Computed values

r2SCAN gives Ca₃Co₃N₅ in P1̄ an elastic stiffness C44 of 57.2 GPa, an elastic stiffness C55 of 58.5 GPa, an elastic stiffness C66 of 63.8 GPa, an elastic stiffness C14 of -10.9 GPa, an elastic stiffness C15 of -2.7 GPa and an elastic stiffness C16 of -2.2 GPa.